First-principles data

Ca3Pd4Al4 (Immm) / DFT (r2SCAN) / E_form -0.8 eV per atom
trigonal LaPtCrO6 (P-31c, trigonal) / DFT (r2SCAN) / largest sphere-integrated spin magnetisation 1.30 μ_B
monoclinic SbAs3Se6 (P2_1/m, monoclinic) / r²SCAN+rVV10 / elastic constant C44 4.8 GPa / elastic constant C55 10.1 GPa / elastic constant C66 28.7 GPa / elastic constant C15 6.1 GPa / elastic constant C25 4.7 GPa / elastic constant C35 -4.7 GPa
Na2HfSi2O7 (P-1), Hf vacancy / r²SCAN with HSE06 band edges / ZPL of the conduction-band-to-defect transition (initial charge state -3) 2.64 eV / reorganisation energy λ for electron capture by a centre of charge -3 1.35 eV / average vibrational quantum for electron capture by a centre of charge -3 85 meV / classical electron capture barrier ΔEb (initial charge -3) 0.31 eV / peak emission energy Eem for electron capture at charge -3 (if radiative) 1.29 eV / PL FWHM (300 K, electron capture, initial charge -3) 0.83 eV
monoclinic Y4CSe (C2/c, monoclinic) / DFT (r2SCAN) / product of resistivity and electron mean free path along the least favourable axis 137 ×10⁻¹⁶ Ω m²
monoclinic Ga4InAsP4 (C2, monoclinic) / SOGGA / theoretical bandgap 1.0 eV
K2PuAl2Sb4 (C2/m) / r²SCAN+rVV10 / hole mass along the b-axis 0.56 mₑ / hole effective mass at 4° from the c axis 1.9 mₑ / hole effective mass at 4° from the normal to the bc plane 7.9 mₑ
L12 MnZn3 (Pm-3m) / DFT (r2SCAN) / Mn 3d partial density of states at the Fermi level per eV per Mn atom 0.79 / Zn 3d partial density of states at the Fermi level per eV per Zn atom 0.008